Simulation summary

Crystal	Space group	Functional	Conventional cell volume [Å³]	Number of atoms in the cell
Ga3ZnAu4Ca2	P-4m2	r2SCAN	202.1	10